Calculated properties

* Ge5Si11 in P1, Si vacancy, site 1a at 1.0 0.5 0.5: r²SCAN with HSE06 band edges (remark: further charges may be stable) transition level above valence band (0/-1) 0.82 eV, transition level below conduction band (0/-1) 0.26 eV
* Pd7Zn in Fm-3m: r²SCAN interband ε2 (0.5 eV) 81, interband ε2 (0.75 eV) 53, interband ε2 (1 eV) 38, interband ε2 (1.25 eV) 29, interband ε2 (1.5 eV) 25, interband ε2 (2 eV) 15
* C18H24Br4I2S8 in C2/m: r²SCAN+rVV10 energy above hull 103 meV/atom, cohesive energy 4.14 eV/atom, density 2.31 g/cm³, formation energy with spin-orbit coupling -0.060 eV/atom
* strontium disilicide in P4332: r²SCAN (remark: may be too low, without LO-TO splitting) highest phonon frequency 414 cm-1
* ErNbRuOs in F-43m: r²SCAN volume 17.1 Å³/atom
* F6HfRbTl in P312, on the lattice of CsTlHfF6: GGA-PBEsol (remark: without LO-TO splitting) top optical phonon 556 cm-1
* I8PuRb6 in R-3: r²SCAN+U volume 48.7 Å³/atom
* LaMgZn in Pmma: r²SCAN field gradient Vzz (La) 16.0 ×10²¹ V/m², field gradient's asymmetry (La) 0.01, quadrupole coupling size (La) 79.8 MHz, highest NQR line (La) 17.1 MHz, field gradient Vzz (Mg) 1.41 ×10²¹ V/m², field gradient's asymmetry (Mg) 0.11
* FeZn5Zr in P4/mmm: PET-OMat-S (machine-learned potential) (remark: without LO-TO splitting) top optical phonon 266 cm-1
* half-Heusler NbFeSb (110) on a trigonal La2O2Se (01-11) substrate: r²SCAN+rVV10 with HSE06 band edges valence offset (film less substrate) 1.19 eV, conduction offset (film less substrate) -0.811 eV
* BrH3Li4O3 in P21/m, p-type conduction: r²SCAN + SOC (remark: The holes are so heavy that they may hop rather than move in bands, which the calculation assumes) Seebeck coefficient at 900 K (doping 1e+18 per cm³) 867 μV/K, Seebeck coefficient at 900 K (doping 1e+19 per cm³) 669 μV/K, Seebeck coefficient at 900 K (doping 1e+20 per cm³) 471 μV/K, Seebeck coefficient at 900 K (doping 1e+21 per cm³) 275 μV/K
* Co2In5Mg in P42/m: r²SCAN site moments (Co) 0.60 μB